Ni₃Na₂ (C2/m) | DFT-HSE06 (remark: another spin order may be lower) | total spin moment per formula unit: 1.85 μB
SnHfYN₃ (P2₁/m) | r2SCAN+rVV10 | total spin moment per formula unit: 0.00 μB
1T-TaSe2 (P-3m1) | r2SCAN+D4 | magnetic moment: 0.00 μB/formula unit
Al₂Ag₂Se₃S (C2) | DFT-HSE06 | magnetic moment per formula unit: 0.00 μB
NpFeZnO₆ (P3̄1c) | r2SCAN+U | total spin moment: 0.00 μB per formula unit
Pt₂MgGe (P6₃/mmc) | r2SCAN+rVV10 | magnetic moment per formula unit: 0.00 μB
paramontroseite VO₂ | optPBE-vdW | net magnetic moment: 1.00 μB per formula unit
Ce₄BaO₆ (Cmcm) | DFT-PBEsol (remark: the magnetic order is undecided) | magnetic moment: 0.00 μB per formula unit
K₂O (Pnma) | DFT-r2SCAN | net moment per formula unit: 0.00 μB
VAlGa₂Mg₂S₆Se₂ (Cm) | DFT-r2SCAN (remark: another spin order may be lower) | net moment per formula unit: 2.00 μB
TcV₂C (R3̄m) | DFT-r2SCAN | total magnetic moment: 0.00 μB per formula unit
MnMg₂CaH₈ (P3̄m1) | DFT-r2SCAN | magnetic moment: 0.00 μB/formula unit
NiFeMn (Cm) | DFT-PBE | total magnetic moment: 0.00 μB per formula unit
MnCaSrSb₂ (Pna2₁) | DFT-r2SCAN | magnetic moment: 0.00 μB/formula unit
byströmite (MgSb₂O₆) | DFT-r2SCAN | magnetic moment per formula unit: 0.00 μB
Ni₂Te₄I (C2/m) | r2SCAN+rVV10 (remark: the magnetic order is undecided) | total magnetic moment per formula unit: 0.8 μB